{"compound": "DyCrO4", "space_group": "I4122, #98", "method": "r2SCAN+U and HSE06", "band center of the strongest IR absorption [cm⁻¹]": 763, "IIR of the strongest band [km/mol]": 2192, "total IR intensity [km/mol]": 5736, "max. polar LO freq. [cm⁻¹]": 948}
{"compound": "MgCdS2", "space_group": "P-4m2, #115", "method": "r2SCAN meta-GGA", "band center of the strongest IR absorption [cm⁻¹]": 340, "IIR of the strongest band [km/mol]": 455, "total IR intensity [km/mol]": 1305, "max. polar LO freq. [cm⁻¹]": 390}
{"compound": "MgZnTe2", "space_group": "Pmn21, #31", "method": "r2SCAN+rVV10 and r2SCAN", "band center of the strongest IR absorption [cm⁻¹]": 246, "IIR of the strongest band [km/mol]": 180, "total IR intensity [km/mol]": 802, "max. polar LO freq. [cm⁻¹]": 294}
{"compound": "ZnNiO2", "space_group": "R-3m", "method": "r2SCAN+U and HSE06", "band center of the strongest IR absorption [cm⁻¹]": 330, "IIR of the strongest band [km/mol]": 1495, "total IR intensity [km/mol]": 2425, "max. polar LO freq. [cm⁻¹]": 578}
{"compound": "KTe3O6F", "space_group": "R-3, #148", "method": "r2SCAN meta-GGA", "band center of the strongest IR absorption [cm⁻¹]": 352, "IIR of the strongest band [km/mol]": 2837, "total IR intensity [km/mol]": 9427, "max. polar LO freq. [cm⁻¹]": 752}
{"compound": "CsTa(PO4)2", "space_group": "C2/m", "method": "r2SCAN meta-GGA", "band center of the strongest IR absorption [cm⁻¹]": 899, "IIR of the strongest band [km/mol]": 4118, "total IR intensity [km/mol]": 13656, "max. polar LO freq. [cm⁻¹]": 1290}
{"compound": "TiS3", "space_group": "P21/m, #11", "method": "r2SCAN+rVV10 and r2SCAN", "band center of the strongest IR absorption [cm⁻¹]": 275, "IIR of the strongest band [km/mol]": 1015, "total IR intensity [km/mol]": 1323, "max. polar LO freq. [cm⁻¹]": 569}
{"compound": "Y4CoCr3O12", "space_group": "P-1, #2", "method": "r2SCAN+U and HSE06", "band center of the strongest IR absorption [cm⁻¹]": 415, "IIR of the strongest band [km/mol]": 2356, "total IR intensity [km/mol]": 17530, "max. polar LO freq. [cm⁻¹]": 720}
{"compound": "Bi4Sb2S9", "space_group": "C2/c, #15", "method": "r2SCAN+rVV10 and r2SCAN", "band center of the strongest IR absorption [cm⁻¹]": 183, "IIR of the strongest band [km/mol]": 2689, "total IR intensity [km/mol]": 11846, "max. polar LO freq. [cm⁻¹]": 315}
{"compound": "Np(P2S6)2", "space_group": "I41/a, #88", "method": "r2SCAN and PBEsol+U", "band center of the strongest IR absorption [cm⁻¹]": 546, "IIR of the strongest band [km/mol]": 2129, "total IR intensity [km/mol]": 7764, "max. polar LO freq. [cm⁻¹]": 626}
{"compound": "LaNb3O9", "space_group": "C2, #5", "method": "r2SCAN meta-GGA", "band center of the strongest IR absorption [cm⁻¹]": 57, "IIR of the strongest band [km/mol]": 3305, "total IR intensity [km/mol]": 31855, "max. polar LO freq. [cm⁻¹]": 967}
{"compound": "Ca2MgP2", "space_group": "Cmc21, #36", "method": "r2SCAN meta-GGA", "band center of the strongest IR absorption [cm⁻¹]": 225, "IIR of the strongest band [km/mol]": 591, "total IR intensity [km/mol]": 2843, "max. polar LO freq. [cm⁻¹]": 407}